Li(O2)4 in R-3m, no. 166 / r²SCAN+rVV10 / total solar absorptance of an opaque surface: 73 % / T_vis of a 10 nm film: 93 % / spectral width of the hyperbolic regime: 0.45 eV / absorptive part ε_2 of the interband dielectric function averaged from 800 to 2500 nm: 5.2
CdSnAsP in R3m, no. 160 / r²SCAN+rVV10 / total solar absorptance of an opaque surface: 65 % / T_vis of a 10 nm film: 47 % / spectral width of the hyperbolic regime: 0.00 eV / absorptive part ε_2 of the interband dielectric function averaged from 800 to 2500 nm: 4.0
AsTe in P-1 / r²SCAN+rVV10 / total solar absorptance of an opaque surface: 59 % / T_vis of a 10 nm film: 30 % / spectral width of the hyperbolic regime: 0.00 eV / absorptive part ε_2 of the interband dielectric function averaged from 800 to 2500 nm: 5.7
SrSbAs in P2_1/m, no. 11 / r²SCAN+rVV10 / total solar absorptance of an opaque surface: 54 % / T_vis of a 10 nm film: 48 % / spectral width of the hyperbolic regime: 0.09 eV / absorptive part ε_2 of the interband dielectric function averaged from 800 to 2500 nm: 22